r2SCAN+D3(BJ) gives HgGaAlTeS2Se (space group P1, triclinic) (remark: doubtful: it includes the strain energy of another functional's geometry) a mixing enthalpy with respect to P1 HgGaAlS3Se and P1 HgGaAlTe3Se of 12.26 meV per atom.